With r²SCAN, we obtain for V8Co2O15F5 (Amm2, orthorhombic) (remark: another spin order may be lower) a total magnetic moment of 15.0 μB per formula unit.
With r2SCAN+rVV10, we obtain for Sc5SiS4 (I4/m, tetragonal) a magnetic moment of 0.00 μB per formula unit.
With r2SCAN+rVV10, we obtain for Sc3Sb2S (P-3m1, trigonal) a magnetic moment per formula unit of 0.00 μB.
With r²SCAN, we obtain for LaMn2SiN (Cmcm, orthorhombic) a magnetic moment per formula unit of 0.00 μB.
With r2SCAN+D4, we obtain for germanium telluride (Pm-3m, cubic) a magnetic moment of 0.00 μB/formula unit.
With r²SCAN, we obtain for Hf12TlGe4C6Bi (P-6, hexagonal) a net magnetisation per formula unit of 0.00 μB.
Calculations on La5Sc5Si6 (Amm2) with r²SCAN yield a net magnetic moment of 4.98 μB per formula unit.
With DFT-LDA, we obtain for Mn2NiSSe2 (P3m1, trigonal) (remark: another spin order may be lower) a total magnetic moment of 7.48 μB per formula unit.
With vdW-DF2, we obtain for V2Fe2PtNi3 (I4mm, tetragonal) (remark: another spin order may be lower) a net magnetisation per formula unit of 5.95 μB.
Calculations on CuNiV2O7 (P21/c, monoclinic) with r²SCAN yield a net moment per formula unit of 0.00 μB.
Calculations on SrFe2Rh3 (P6/mmm, hexagonal) with r²SCAN yield a total spin moment of 8.0 μB/formula unit.
With r²SCAN, we obtain for TlCuThSe3 (Cmcm) a net moment per formula unit of 0.00 μB.